Simulation summary

Formula, Symmetry, Theory, Result
BaV2O6·H2O, #19, r2SCAN+D3, unit cell volume 634.6 Å³; number of formula units Z 4; volume per atom 13.22 Å³
FePt2Ni, C2/m, r²SCAN, cell volume V 108.3 Å³; number of atoms in the cell 8; volume per atom 13.54 Å³
O3Sn2, #148, optB86b-vdW, cell volume (hexagonal axes) 513.9 Å³; number of atoms in the cell 30
GeLa2Ru4Sb3, #115, SevenNet-0 (machine-learned potential), cell volume (Z = 1) 212.9 Å³